Simulation summary

Formula & Space group & Case & Method & Result \\
\hline
Hf3TiSi4 & Pm & (100) surface, ending in Hf over Si & DFT (r2SCAN) & vacuum work function 3.78 eV \\
DyFMoO$_4$ & P2$_1$/c & T = 600 K & DFT (r2SCAN) & κ$_L$ along a 1.5 W/m·K; phonon thermal conductivity along b 1.4 W/m·K; lattice thermal conductivity κ$_l$ in the c direction 1.6 W/m·K \\
ZnNiTe3O8 & C2 & - & r2SCAN+U & bulk modulus K 56 GPa \\
Pd$_4$Pt$_5$Ru & P4/mmm & - & DFT (r2SCAN) & bulk modulus K 235 GPa \\
HgMgSe$_4$Zn$_2$ & I$\bar{4}$2m & selenium-site fluorine & r2SCAN+rVV10 with HSE06 band edges & (-/+) level relative to the valence band maximum 1.37 eV; (-/+) level's depth below the conduction band minimum 0.61 eV \\
GaSe$_3$Sn & P$\bar{3}$1m & biaxially strained by +1.5% in the (0001) plane & HSE06+D3(BJ) & computed VBM–CBM gap 0.40 eV \\
Cs$_3$NbO$_4$ & Imm2 & - & DFT (r2SCAN) & effective mass of electrons 0.55 m0 \\
P63/mmc Nb2AlC(0001) on Fm-3m Au(111) & - & - & r2SCAN+rVV10 & work of separation W$_{sep}$ 4.08 J m⁻²; shortest film–substrate distance 2.73 Å; Φ(Nb$_2$AlC) − Φ(Au) -0.330 eV \\
Br$_6$Fr$_2$LaNa & Fm$\bar{3}$m & - & hybrid DFT (HSE06) & computed VBM–CBM gap 5.46 eV \\
Ag$_3$F$_7$Pt & Cm & - & DFT (r2SCAN) & formation enthalpy -1.38 eV per atom \\
BaCaF$_8$Sn & Cm & - & DFT-PBEsol & Voigt–Reuss–Hill shear modulus 15.99 GPa; aggregate Young's modulus Y (VRH) 43.54 GPa; highest Γ-point phonon frequency of the simulation cell 585.5 1/cm; alloy formation enthalpy from the C2/m parent compounds Ca$_2$SnF$_8$ and Ba$_2$SnF$_8$ 17.50 meV atom⁻¹; Poisson's ratio (Voigt–Reuss–Hill average) 0.362; polycrystalline longitudinal sound velocity 4.169 km/s \\
AuPt$_5$Zn$_6$ & Cmmm & - & DFT (r2SCAN) & plasma energy 7.07 eV; r.m.s. Fermi speed 12.0 ×10⁵ m/s; resistivity–mean free path product (ρλ) 12.2 ×10⁻¹⁶ Ω m²; lowest Drude plasma frequency 6.09 eV; max. plasma freq. 8.55 eV; ρλ along the most favorable axis 8.35 ×10⁻¹⁶ Ω m² \\
Rb3Ni2Cl8 & C2 & - & r2SCAN+U+rVV10 & Ni 3d PDOS at E$_F$ (states/eV/Ni atom) 0.62; Cl 3p PDOS at E$_F$ (states/eV/Cl atom) 0.28 \\
N$_4$TaW$_3$ & Cmm2 & - & DFT-PBEsol & lowest ω$_{opt}$(Γ) (< 0 if imaginary) 84.20 1/cm; λ$_e$-ph 1.163; electronic mean free path ℓ at 300 K 2.734 nm \\
SrIn2TiF8 & P2/m & - & r2SCAN + SOC & band gap E$_g$ including spin-orbit coupling (r2SCAN) 1.25 eV \\
Ni3AuO & Pm-3m & - & DFT (r2SCAN) & bulk modulus K 148 GPa \\